First-principles data

When tetragonal CsMn2AsPo (I4mm) is calculated with a study of an altermagnet's splitting in HSE06 (with r²SCAN+rVV10's k-mesh correction), the mean altermagnetic splitting in HSE06 is 0.276 eV.